Calculated properties

With PBEsol+DMFT, we obtain for Fe5B2Si [I4/mcm] (under uniaxial strain of +1.6% in the [100] direction) a Sommerfeld constant of 96.48 mJ/(mol K²).
Calculations on intermetallic LaRh3Al2 [P6/mmm] (in the unit cell of LaAg3Al2) with PBEsol+DMFT yield a Sommerfeld constant of 12.486 mJ/(mol K²).
With PBEsol+DMFT, we obtain for nickel gold telluride (Ni2AuTe6) [P-31m] a Sommerfeld constant of 12.798 mJ/(mol K²).
Calculations on intermetallic Ti2NbGa [Fm-3m] with PBEsol+DMFT yield a Sommerfeld constant of 8.464 mJ/(mol K²).
Calculations on strontium niobium oxide (Sr2NbO4) [I4/mmm] (under an applied pressure of 20 GPa) with PBEsol+DMFT yield a Sommerfeld constant of 10.976 mJ/(mol K²).
Calculations on intermetallic Ti2CoAl5 [P4/mmm] with PBEsol+DMFT yield a Sommerfeld constant of 20.768 mJ/(mol K²).
With PBEsol+DMFT, we obtain for intermetallic TiCuAl2 [P4/mmm] a Sommerfeld constant of 4.812 mJ/(mol K²).
With PBEsol+DMFT, we obtain for anti-CdI2-type Ti2O [P-3m1] (+2% uniaxial strain along [1-100], other dimensions held) a Sommerfeld constant of 3.078 mJ/(mol K²).
Calculations on hafnium titanium oxide (HfTi2O) [Cmmm] with PBEsol+DMFT yield a Sommerfeld constant of 5.820 mJ/(mol K²).
With PBEsol+DMFT, we obtain for Ca4Fe4P4C3N [I4mm] a Sommerfeld constant of 89.76 mJ/(mol K²).
Calculations on intermetallic SrNi3 [R-3m] with PBEsol+DMFT yield a Sommerfeld constant of 32.196 mJ/(mol K²).
With PBEsol+DMFT, we obtain for tantalum vanadium carbide (Ta2V2C3) [C2/m] a Sommerfeld constant of 10.339 mJ/(mol K²).